First-principles data

With GGA-PBEsol, we obtain for rutile-type WO2 a volume of the conventional unit cell of 65.76 Å³, a number of atoms in the cell of 6 and a volume per atom of 10.96 Å³.

Calculations on MgZnHg2SeTe3 (Pm) with GGA-PBEsol yield a unit cell volume of 246.0 Å³ and a number of formula units Z of 1.

Calculations on Ag2AuGa (P4/mmm) with r²SCAN yield a conventional cell volume (4 atoms) of 68.00 Å³ and a volume per atom of 17.00 Å³.

Calculations on Bi2CoO6 (P321) with r²SCAN yield a unit-cell volume (27 atoms) of 333.7 Å³.

Calculations on Si2Se (P2/c) with r2SCAN+rVV10 yield a cell volume V (Z = 2) of 133.4 Å³.

With r²SCAN, we obtain for Fe2MnB2 (P4/mbm) (remark: doubtful) a cell volume of 89.43 Å³ and a number of formula units Z of 2.

With GGA-PBEsol, we obtain for In3AlSb4 (C2/c) a conventional cell volume of 837.7 Å³ and a number of atoms in the cell of 32.

With r²SCAN, we obtain for Na2CdH4 (Pbam) a cell volume V (Z = 2) of 177.8 Å³.